* tetragonal ordered Mg0.2Zn0.8S (No. 119), temperature: 300, grain: 20: Boltzmann equation in PET-MAD, on a structure that the potential relaxed and DFT didn't fractional contribution of the wave-like channel to κph at T = 300 K from the BTE using a machine-learning potential (MLP) 1.11 %, four-phonon scattering rate normalized to the total rate for heat-carrying phonons at 300 K (BTE with MLP force constants) 12.1 %, κ-weighted median phonon MFP (MLIP, BTE, 300 K) 183.4 nm, MLIP lattice thermal conductivity in the a direction at 300 K from the phonon BTE 20.71 W/m-K, lattice thermal conductivity κb at 300 K from BTE calculations with an ML potential 20.71 W/m-K, c-axis κ_lat at 300 K from Boltzmann transport with a machine-learned force field 14.87 W/m-K
* rhombohedral RbIn2AcI6 (No. 146): r2SCAN+rVV10 ⟨q_Bader⟩(Rb) 0.84 e, ⟨q_Bader⟩(In) 0.65 e, ⟨q_Bader⟩(Ac) 2.05 e, ⟨q_Bader⟩(I) -0.70 e
* rhombohedral CuMgF6 (No. 148): r²SCAN mean atoms-in-molecules (AIM) basin volume for Cu 6.3 Å^3, mean atoms-in-molecules (AIM) basin volume for Mg 4.6 Å^3, mean atoms-in-molecules (AIM) basin volume for F 13.2 Å^3
* cubic GaAs, hydrogen atom occupying an arsenic lattice site: r2SCAN with HSE06 band edges (0/+2) level relative to the valence band maximum 0.44 eV, (0/+2) level's depth below the conduction band minimum 0.91 eV, (-2/0) level relative to the valence band maximum 0.99 eV, (-2/0) level's depth below the conduction band minimum 0.36 eV
* La2Mg3Ag4 (Cmce): r²SCAN σ_abs/V for a small spherical nanoparticle in water at λ = 400–700 nm 25 μm²/μm³, σ_abs/V for a small spherical nanoparticle in water at λ = 700–1350 nm 4.2 μm²/μm³
* stillwellite-type SrBAsO5, hole-type charge carriers: HSE06 with spin–orbit coupling thermopower at 900 K for a doping level of 1e+18 cm⁻³ 744 μV/K, thermopower at 900 K for a doping level of 1e+19 cm⁻³ 545 μV/K, thermopower at 900 K for a doping level of 1e+20 cm⁻³ 346 μV/K, thermopower at 900 K for a doping level of 1e+21 cm⁻³ 137 μV/K
* Mn5Fe6Si (Immm): r²SCAN volume 11.4 Å³ per atom
* orthorhombic La2Co2Cu (No. 71): r²SCAN abs(CQ) for Co 28.2 MHz, highest NQR transition frequency for Co 5.90 MHz, Vzz(Cu) -7.82 ×10²¹ V/m², EFG asymmetry (Cu) 0.10, abs(CQ) for Cu 41.6 MHz, highest NQR transition frequency for Cu 20.8 MHz
* monoclinic Na4NiRhO6 (No. 5): r2SCAN+U net magnetization 0.08 μB per atom
* B2 CoAl (No. 221): GGA-PBEsol Fermi velocity averaged over the Fermi surface 3.032 10⁵ m/s, G_Hill 120.0 GPa, Hill Young's modulus EH 298.9 GPa, second-order elastic constant C11 305.1 GPa, second-order elastic constant C12 141.4 GPa, second-order elastic constant C44 155.1 GPa; vs expt.: Young's modulus 300 GPa
* Cl (C2/m): DD-RSH-CAM calculated VBM–CBM gap 6.19 eV
* LiMn4Ir2Pt4Cu (P4/mmm), double counting: fixed, kelvin: 600: r2SCAN+DMFT at 600 K with a fixed double counting magnetic-ion character at the poorer band edge in DMFT, set to 0 if gapless or if a wide band determines the gap 0.00 %
* monoclinic CuAl(001) deposited on tetragonal BaO2(001): r2SCAN+rVV10 minimum interfacial distance 1.71 angstrom, potential step due to the interface dipole -0.75 eV
* LaAu2GeSi (I4mm): r²SCAN CIELAB lightness L* 78, CIELAB red-green coordinate a* -2, CIELAB b* (+ yellow, − blue) 1, chroma (C*ab) 2
* cubic NiSi2(110) deposited on rhombohedral LaAlO3(10-14): r2SCAN+rVV10 (remark: this method failed a lab check: work of separation) work of separation 1.57 J/m2
* orthorhombic ordered Sc0.875Al0.125N (No. 47), phosphorus atom occupying a nitrogen lattice site (site 1 of 4), site fraction 1/16: r²SCAN energy of substitution 3.17 eV